DFT results

| Crystal | Method | Remark | Result |
|---|---|---|---|
| film of orthorhombic NiB(010) on cubic BaZrO₃(100) | r²SCAN+rVV10 | this method failed a lab check: work of separation | work of separation W_sep 1.87 J/m² |
| film of cubic BeS(100) on orthorhombic BiF₃(010) | r²SCAN+rVV10 | - | work of separation W_sep 1.36 J/m²; shortest distance across the interface 1.60 Å; interfacial dipole 1.76 eV |
| film of tetragonal Ni₃P(101) on trigonal Sc₂C(01-11) | r²SCAN+rVV10 | - | work of separation W_sep 3.35 J/m²; shortest distance across the interface 1.80 Å; work function difference (Ni₃P minus Sc₂C) 1.88 eV |
| film of cubic RuAl(110) on cubic FeNi₃(110) | r²SCAN+rVV10 | - | work of separation W_sep 4.23 J/m²; shortest distance across the interface 2.34 Å; work function difference (RuAl minus FeNi₃) 0.456 eV |
| film of cubic CoSi(100) on tetragonal WSi₂(001) | r²SCAN+rVV10 | - | work of separation W_sep 3.94 J/m²; shortest distance across the interface 2.17 Å; work function difference (CoSi minus WSi₂) 0.00 eV |
| film of orthorhombic ZrSi(010) on cubic Rh₂P(110) | r²SCAN+rVV10 | - | work of separation W_sep 3.33 J/m²; shortest distance across the interface 2.25 Å; work function difference (ZrSi minus Rh₂P) -0.33 eV |
| P42/nmc ZrO2(100) on F-43m GaN(110) | r²SCAN+rVV10 | - | work of separation W_sep 1.79 J/m²; shortest distance across the interface 1.88 Å; interfacial dipole -1.06 eV |
| film of cubic NbC(100) on cubic MgO(100) | r²SCAN+rVV10 | this method failed a lab check: work of separation | work of separation W_sep 0.577 J/m² |
| film of cubic SrF₂(111) on cubic BN(110) | r²SCAN+rVV10 | - | work of separation W_sep 1.09 J/m²; shortest distance across the interface 1.51 Å; interfacial dipole -1.92 eV |
| film of cubic V(100) on cubic TiRu(100), fit 2 | r²SCAN+rVV10 | - | work of separation W_sep 6.84 J/m²; shortest distance across the interface 2.61 Å; work function difference (V minus TiRu) -0.269 eV |
| film of hexagonal MoS₂(0001) on orthorhombic K₂PtS₂(011) | r²SCAN+rVV10 | - | work of separation W_sep 0.403 J/m²; shortest distance across the interface 3.21 Å; interfacial dipole 1.52 eV |
| film of cubic NbN(100) on cubic TiRu(100), fit 2 | r²SCAN+rVV10 | - | work of separation W_sep 2.94 J/m²; shortest distance across the interface 2.27 Å; work function difference (NbN minus TiRu) -0.612 eV |
| film of cubic TbHg(110) on orthorhombic V₂C(110) | r²SCAN+rVV10 | - | work of separation W_sep 3.49 J/m²; shortest distance across the interface 2.43 Å; work function difference (TbHg minus V₂C) 0.33 eV |
| film of hexagonal Pd₂Si(11-21) on tetragonal CuGaTe₂(110) | r²SCAN+rVV10 | this method failed a lab check: work of separation | work of separation W_sep 1.14 J/m² |
| film of tetragonal YSi₂(001) on tetragonal Bi₂O₂Se(112) | r²SCAN+rVV10 | this method failed a lab check: work of separation | work of separation W_sep 0.83 J/m² |
| film of cubic Mg₂Si(110) on rhombohedral KPrO₂(10-14) | r²SCAN+rVV10 | - | work of separation W_sep 0.844 J/m²; shortest distance across the interface 1.96 Å; interfacial dipole 2.61 eV |
| I-42m Cu2CdGeTe4(001) on Fddd Sc2S3(001) | r²SCAN+rVV10 | - | work of separation W_sep 0.470 J/m²; shortest distance across the interface 2.23 Å; interfacial dipole -0.0687 eV |
| film of rhombohedral LaCuO₂(01-12) on orthorhombic CoAsS(010) | r²SCAN+rVV10 | - | work of separation W_sep 0.83 J/m²; shortest distance across the interface 2.05 Å; interfacial dipole -1.10 eV |
| film of hexagonal Ti₅Si₃(10-10) on cubic YMg(100) | r²SCAN+rVV10 | - | work of separation W_sep 2.86 J/m²; shortest distance across the interface 2.82 Å; work function difference (Ti₅Si₃ minus YMg) 0.652 eV |
| Pmmn CrSBr(001) on I-42d CdSnP2(110) | r²SCAN+rVV10 | - | work of separation W_sep 0.19 J/m²; shortest distance across the interface 3.49 Å; interfacial dipole 0.10 eV |
| Fm-3m Ni(100) on P2/c InNbO4(11-1) | r²SCAN+rVV10 | this method failed a lab check: work of separation | work of separation W_sep 1.90 J/m² |
| Pm-3m BaSnO3(100) on Fd-3m Ge(110), fit 4 | r²SCAN+rVV10 | - | work of separation W_sep 1.33 J/m²; shortest distance across the interface 1.81 Å; interfacial dipole -0.837 eV |
| P6/mmm YGa2(0001) on P-3m1 HfS2(0001) | r²SCAN+rVV10 | this method failed a lab check: work of separation | work of separation W_sep 2.10 J/m² |
| P21/m HfS3(001) on Fm-3m KF(100) | r²SCAN+rVV10 | - | work of separation W_sep 0.231 J/m²; shortest distance across the interface 3.37 Å; interfacial dipole 0.151 eV |